Computed values

Rb3NbS4 [I-42m] | HSE06@PBE | calculated lowest direct bandgap: 3.673 eV